{"formula": "monoclinic ordered WS₀.₅Se₁.₅", "sg": "C2/m", "xc": "r2SCAN+D3(BJ)", "volume of the conventional unit cell [Å³]": 477.5, "number of atoms in the cell": 24}
{"formula": "tetragonal TiPt₂Al₅", "sg": "I4/mmm", "xc": "EAM (force field)", "remark": "doubtful: it relaxed to a cell whose proportions differ from the given one's by over 8%", "unit cell volume (16 atoms) [Å³]": 253.9}
{"formula": "tetragonal MgAu₂F₈", "sg": "I422", "xc": "HSE06", "conventional cell volume [Å³]": 300.7, "number of formula units Z": 2}
{"formula": "cubic LiNbRhIn", "sg": "F4̄3m", "xc": "PBE0", "volume of the unit cell (Z = 4) [Å³]": 247.8, "volume per atom [Å³]": 15.49}
{"formula": "orthorhombic ferric vanadate", "sg": "Cmcm", "xc": "HSE06", "volume of the conventional unit cell [Å³]": 286.3, "number of atoms in the cell": 24, "volume per atom [Å³]": 11.93}
{"formula": "tetragonal EuPd₂PAs", "sg": "P4mm", "xc": "PBE", "unit cell volume (Z = 1) [Å³]": 93.72, "volume per atom [Å³]": 18.74}
{"formula": "cubic Rb₂MgCaF₆", "sg": "Fm3̄m", "xc": "PET-MAD-S 1.6 (machine-learned potential)", "volume of the unit cell [Å³]": 611.0, "number of formula units Z": 4}
{"formula": "orthorhombic Sr₅Cr₄O₉", "sg": "Immm", "xc": "r2SCAN", "volume of the conventional unit cell [Å³]": 502.2, "number of formula units Z": 2, "volume per atom [Å³]": 13.95}
{"formula": "orthorhombic Cu₂Ag", "sg": "Cmcm", "xc": "r2SCAN+SOC", "volume of the conventional unit cell (Z = 4) [Å³]": 161.6}
{"formula": "rhombohedral lutetium scandate", "sg": "R3m", "xc": "MACE-MPA-0 (machine-learned potential)", "cell volume V (hexagonal axes, Z = 3) [Å³]": 198.8, "volume per atom [Å³]": 13.26}
{"formula": "cubic vanadium monoxide", "sg": "Pm3̄m", "xc": "PBE", "unit cell volume (6 atoms) [Å³]": 60.12, "volume per atom [Å³]": 10.02}
{"formula": "triclinic CsMgBeBr₅", "sg": "P1", "xc": "r2SCAN", "conventional cell volume (Z = 1) [Å³]": 268.6}